Computed values

KFeF6 (#148)
functional: MS1
unit cell volume (hexagonal axes, Z = 3): 344.2 Å³
volume per atom: 14.34 Å³

VOBr2 (#44)
functional: r2SCAN+U+rVV10
unit cell volume (8 atoms): 170.0 Å³
volume per atom: 21.25 Å³

2H-AlP
functional: DFT-PBEsol
unit cell volume (4 atoms): 81.72 Å³

CdHg3Zn2S6 (#156)
functional: DFT-PBEsol
unit cell volume: 278.6 Å³
number of formula units Z: 1

LaRuSi2 (#11)
functional: DFT-r2SCAN
unit cell volume (8 atoms): 153.1 Å³

hcp Mg (P63/mmc)
functional: DFT-r2SCAN
unit cell volume (2 atoms): 45.16 Å³
volume per atom: 22.58 Å³

Ti4Ru2NiAl9 (#99)
functional: DFT-PBEsol
unit cell volume (16 atoms): 233.6 Å³

TlCl (#225)
functional: PBE+SOC
unit cell volume: 276.4 Å³
number of atoms in the cell: 8

GaAl2N2As (#156)
functional: DFT-PBE
unit cell volume (6 atoms): 87.56 Å³

Ti3As (#223)
functional: DFT-r2SCAN
unit cell volume (Z = 2): 125.6 Å³

NbOBr2 (#5)
functional: vdW-DF3-opt2
unit cell volume (16 atoms): 363.0 Å³

Cu5Si3 (#147)
functional: DFT-r2SCAN
unit cell volume: 649.0 Å³
number of formula units Z: 6
volume per atom: 13.52 Å³

TiCu (#65)
functional: SOGGA
unit cell volume: 109.3 Å³
number of atoms in the cell: 8

Mg2MnSnO6 (#2)
functional: r2SCAN+U+rVV10
unit cell volume: 208.4 Å³
number of formula units Z: 2

CoRuP (#62)
functional: r2SCAN+rVV10
unit cell volume: 138.1 Å³
number of formula units Z: 4
volume per atom: 11.51 Å³

Na2Cu5Si4O14 (#2)
functional: r2SCAN+U
unit cell volume (25 atoms): 295.0 Å³

Na2In2O3Se (#44)
functional: MACE-MPA-0 (machine-learned potential)
unit cell volume (Z = 2): 275.3 Å³

V4Cr2Mn3 (P-3m1)
functional: PET-OMat-S (machine-learned potential)
unit cell volume: 107.4 Å³
number of atoms in the cell: 9

Al5N2Sb2As (#5)
functional: DFT-PBEsol
unit cell volume (Z = 2): 367.5 Å³
volume per atom: 18.37 Å³

TiNbAs (#62)
functional: DFT-r2SCAN
unit cell volume: 200.2 Å³
number of formula units Z: 4

Co3NiSi2 (#115)
functional: r2SCAN+rVV10
unit cell volume (Z = 1): 70.82 Å³
volume per atom: 11.80 Å³

CaF2-type PtAl2
functional: DFT-PBE
unit cell volume (12 atoms): 210.1 Å³

Zr6ON2 (#58)
functional: DFT-r2SCAN
unit cell volume (18 atoms): 290.0 Å³
volume per atom: 16.11 Å³

Pb2SnSeTe2 (Imm2)
functional: CHGNet 0.3.0 (machine-learned potential)
unit cell volume: 393.2 Å³
number of atoms in the cell: 12

Mg2PdSi (#194)
functional: DFT-r2SCAN
unit cell volume (8 atoms): 136.9 Å³
volume per atom: 17.11 Å³

Y3AgCu2 (#123)
functional: MACE-MPA-0 (machine-learned potential)
unit cell volume (6 atoms): 134.1 Å³

tetragonal TaNi3
functional: vdW-DF
unit cell volume: 102.8 Å³
number of formula units Z: 2
volume per atom: 12.86 Å³

CsKAgScCl6 (F-43m)
functional: r2SCAN+rVV10
unit cell volume (40 atoms): 1095 Å³

HfPtCu (#107)
functional: DFT-r2SCAN
unit cell volume: 96.60 Å³
number of atoms in the cell: 6

Zn2NiO3 (P-3m1)
functional: DFT-PBE
unit cell volume (Z = 1): 59.25 Å³

Pd3PtAg2S6 (#164)
functional: B1WC
unit cell volume (12 atoms): 214.4 Å³
volume per atom: 17.86 Å³

Mg7Se6Te (R3m)
functional: SevenNet-l3i5 (machine-learned potential)
unit cell volume (hexagonal axes): 1176 Å³
number of formula units Z: 3